Calculated properties

Compound & Symmetry & Functional & DOS(E$_F$) [per eV per atom] \\
\hline
monoclinic Co$_4$Al$_{13}$ & C2/m & r2SCAN & 0.31 \\
Ti$_5$GaSn$_3$ & P6$_3$/mcm & r2SCAN & 0.68 \\